Sc4PdPt2Ag intermetallic (space group R-3m) by DFT (r2SCAN) → ΔE_hull 7 meV/atom, E_coh 5.28 eV atom⁻¹, DOS(EF) 0.56 per eV per atom, band value of the electronic specific heat coefficient 10.64 mJ/(mol K²), ρ_calc 8.96 g/cm³, spin-orbit-corrected formation energy per atom -0.965 eV atom⁻¹
TiV2Mn (space group Immm) by PBEsol+DMFT → Sommerfeld coefficient γ 12.884 mJ/(mol K²)
Y4Ge2C (space group Cmce) by DFT (r2SCAN) → ΔE_hull 31 meV/atom, E_coh 5.36 eV atom⁻¹, DOS(EF) 0.05 per eV per atom, band value of the electronic specific heat coefficient 0.91 mJ/(mol K²), ρ_calc 5.09 g/cm³
ScZrMn17 (space group P1) by DFT (r2SCAN) → ΔE_hull 69 meV/atom, E_coh 3.38 eV atom⁻¹, DOS(EF) 0.59 per eV per atom, band value of the electronic specific heat coefficient 26.2 mJ/(mol K²), ρ_calc 6.05 g/cm³
Nb2IrAl3 intermetallic (space group P6_3/mmc) by DFT (r2SCAN) → ΔE_hull 0.0 meV/atom, E_coh 5.83 eV atom⁻¹, DOS(EF) 0.52 per eV per atom, band value of the electronic specific heat coefficient 7.38 mJ/(mol K²), ρ_calc 8.22 g/cm³, spin-orbit-corrected formation energy per atom -0.702 eV atom⁻¹
Ca3Ni intermetallic (space group Cmcm) by r²SCAN+rVV10 → ΔE_hull 54 meV/atom, E_coh 2.88 eV atom⁻¹, DOS(EF) 0.53 per eV per atom, band value of the electronic specific heat coefficient 4.96 mJ/(mol K²), ρ_calc 2.47 g/cm³
HfV3Bi2 (space group Cmcm) by PBEsol+DMFT → Sommerfeld coefficient γ 38.538 mJ/(mol K²)
Ge3NbO8 (space group Cmmm), same cell size and shape as Hf3NbO8 by PBEsol+DMFT → Sommerfeld coefficient γ 6.13 mJ/(mol K²)
Y3Co2Ni intermetallic (space group P4/mmm) by DFT (r2SCAN) → ΔE_hull 25 meV/atom, E_coh 4.59 eV atom⁻¹, DOS(EF) 0.42 per eV per atom, band value of the electronic specific heat coefficient 5.94 mJ/(mol K²), ρ_calc 6.35 g/cm³
BaZnS2 (barium zinc sulfide) (space group Pnma) by r²SCAN+rVV10 → phonon contribution to the entropy (T = 50 K) 18.8 J/(mol K), phonon contribution to the entropy (T = 100 K) 53.2 J/(mol K), phonon contribution to the entropy (T = 200 K) 106.4 J/(mol K), phonon contribution to the entropy (T = 298 K) 142.4 J/(mol K), phonon contribution to the entropy (T = 600 K) 209.6 J/(mol K), phonon contribution to the entropy (T = 1000 K) 260.0 J/(mol K)
Co4PtIn5 (space group P4/mmm) by DFT (r2SCAN) → ΔE_hull 237 meV/atom, E_coh 3.61 eV atom⁻¹, DOS(EF) 0.44 per eV per atom, band value of the electronic specific heat coefficient 10.4 mJ/(mol K²), ρ_calc 10.57 g/cm³, spin-orbit-corrected formation energy per atom 0.055 eV atom⁻¹
Ca4FeNi2C5 (space group C2/m) by PBEsol+DMFT (remark: not the ground state) → Sommerfeld coefficient γ 48.26 mJ/(mol K²)
CrPd6Ag (space group P4/mmm) by DFT (r2SCAN) → ΔE_hull 5 meV/atom, E_coh 3.97 eV atom⁻¹, DOS(EF) 1.20 per eV per atom, band value of the electronic specific heat coefficient 22.64 mJ/(mol K²), ρ_calc 10.99 g/cm³
CuBaTe2Se4 (space group I-42m) by r²SCAN+rVV10 → ΔE_hull 50 meV/atom, E_coh 3.41 eV atom⁻¹, DOS(EF) 0.41 per eV per atom, band value of the electronic specific heat coefficient 7.76 mJ/(mol K²), ρ_calc 5.88 g/cm³, spin-orbit-corrected formation energy per atom -0.644 eV atom⁻¹
Ta3NbRu intermetallic (space group C2/m) by DFT (r2SCAN) → ΔE_hull 50 meV/atom, E_coh 7.54 eV atom⁻¹, DOS(EF) 0.52 per eV per atom, band value of the electronic specific heat coefficient 6.15 mJ/(mol K²), ρ_calc 14.36 g/cm³, spin-orbit-corrected formation energy per atom -0.225 eV atom⁻¹
In0.68Zn0.32O1.34 glass by r²SCAN+rVV10 (remark: a learned potential made the glass) → vibrational entropy at room temperature 2.75 k_B per atom, E_ZPE 58.6 meV/atom
FeCuP2O7 (space group P1) by r²SCAN+U → isochoric molar heat capacity at 50 K 34 J/(mol K), isochoric molar heat capacity at 100 K 80 J/(mol K), isochoric molar heat capacity at 200 K 145 J/(mol K), isochoric molar heat capacity at 298 K 184 J/(mol K), isochoric molar heat capacity at 600 K 239 J/(mol K), isochoric molar heat capacity at 1000 K 260 J/(mol K)
ScNi2RuB (scandium nickel ruthenium boride) (space group P4/mmm) by DFT (r2SCAN) → ΔE_hull 30 meV/atom, E_coh 5.68 eV atom⁻¹, DOS(EF) 0.11 per eV per atom, band value of the electronic specific heat coefficient 1.30 mJ/(mol K²), ρ_calc 7.45 g/cm³
Ba2AgAu4Zn3 intermetallic (space group P-4m2) by DFT (r2SCAN) → ΔE_hull 30 meV/atom, E_coh 3.02 eV atom⁻¹, DOS(EF) 0.41 per eV per atom, band value of the electronic specific heat coefficient 9.6 mJ/(mol K²), ρ_calc 9.80 g/cm³, spin-orbit-corrected formation energy per atom -0.513 eV atom⁻¹
BaNiZnH6 (space group P-6m2) by PBEsol+DMFT → Sommerfeld coefficient γ 2.052 mJ/(mol K²)
Y3ZrO (space group Pm-3m) by r²SCAN, quasi-harmonic to first order, at constant pressure, with the electrons' part, if any → heat capacity at constant pressure at room temperature (r2SCAN) 122.5 J/(mol K)
CuFe2P3O12 (space group C2/c) by r²SCAN+U → ΔE_hull 82 meV/atom, DOS(EF) 0.26 per eV per atom, band value of the electronic specific heat coefficient 10.8 mJ/(mol K²), ρ_calc 3.54 g/cm³
SmMnB4 (samarium manganese boride) (space group Pbam) by DFT (r2SCAN) → ΔE_hull 0.0 meV/atom, DOS(EF) 0.26 per eV per atom, band value of the electronic specific heat coefficient 3.66 mJ/(mol K²), ρ_calc 6.77 g/cm³, total magnetization excluding 4f moments 0.00 μB per formula unit
Sn3Sb2Se (space group P2_1/c) by r²SCAN+rVV10 → ΔE_hull 35 meV/atom, E_coh 3.25 eV atom⁻¹, DOS(EF) 0.44 per eV per atom, band value of the electronic specific heat coefficient 6.18 mJ/(mol K²), ρ_calc 6.71 g/cm³, spin-orbit-corrected formation energy per atom -0.130 eV atom⁻¹
LaIr3Pt2 intermetallic (space group P6/mmm) by DFT (r2SCAN) → ΔE_hull 36 meV/atom, E_coh 6.67 eV atom⁻¹, DOS(EF) 0.74 per eV per atom, band value of the electronic specific heat coefficient 10.50 mJ/(mol K²), ρ_calc 16.94 g/cm³, spin-orbit-corrected formation energy per atom -0.556 eV atom⁻¹
Ca3Pt2In intermetallic (space group Immm) by DFT (r2SCAN) → ΔE_hull 104 meV/atom, E_coh 4.13 eV atom⁻¹, DOS(EF) 0.59 per eV per atom, band value of the electronic specific heat coefficient 8.40 mJ/(mol K²), ρ_calc 7.09 g/cm³, spin-orbit-corrected formation energy per atom -0.757 eV atom⁻¹
La8NiRh5 (space group I-4) by r²SCAN, quasi-harmonic to first order, at constant pressure, with the electrons' part, if any → heat capacity at constant pressure at room temperature (r2SCAN) 354 J/(mol K)
La2ZrAg intermetallic (space group P4/mmm) by DFT (r2SCAN) → ΔE_hull 133 meV/atom, E_coh 4.11 eV atom⁻¹, DOS(EF) 0.93 per eV per atom, band value of the electronic specific heat coefficient 8.72 mJ/(mol K²), ρ_calc 6.90 g/cm³
YMg2 intermetallic (space group Fd-3m) by r²SCAN, harmonic, at constant volume → r2SCAN harmonic phonon heat capacity at 298 K 70.5 J/(mol K)
Y2Pt3CuSn4 (space group P-4m2) by DFT (r2SCAN) → ΔE_hull 98 meV/atom, E_coh 4.97 eV atom⁻¹, DOS(EF) 0.38 per eV per atom, band value of the electronic specific heat coefficient 9.0 mJ/(mol K²), ρ_calc 10.1 g/cm³, spin-orbit-corrected formation energy per atom -0.726 eV atom⁻¹
W3Cr3B4 (tungsten chromium boride) (space group Amm2) by DFT (r2SCAN) → ΔE_hull 17 meV/atom, E_coh 6.26 eV atom⁻¹, DOS(EF) 0.42 per eV per atom, band value of the electronic specific heat coefficient 9.9 mJ/(mol K²), ρ_calc 12.17 g/cm³, spin-orbit-corrected formation energy per atom -0.333 eV atom⁻¹
Ca8Mn15SnSb16 (calcium manganese tin antimonide) (space group Cm), element: Sn by a learned potential, harmonic, on a structure that the potential relaxed and DFT didn't → ω_upper/ω_lower of the lowest phonon gap (MLIP, 1 if none) 1, zero-point vibrational energy (ZPVE) from a machine-learning interatomic potential 23.9 meV/atom, MLIP vibrational entropy S_vib at 298 K 1592 J/(mol K), average vibrational frequency of Sn from a machine-learning potential 103 cm⁻¹, √⟨u²⟩ per Cartesian direction for Sn at T = 298 K (machine-learned force field) 0.117 Å